orthorhombic ZnSiN2; PET-MAD-S 1.6 (machine-learned potential); unit cell volume 164.5 Å³; number of formula units Z 4
W3Ge2Si4 (space group Fmm2, No. 42); PBE; unit cell volume 513.9 Å³; number of atoms in the cell 36; volume per atom 14.27 Å³
MgSn2As2 (space group Cmc2_1, No. 36); PBEsol; unit cell volume (20 atoms) 478.0 Å³
Pd3As (space group I-4, No. 82); r²SCAN; unit cell volume (Z = 8) 489.9 Å³; volume per atom 15.31 Å³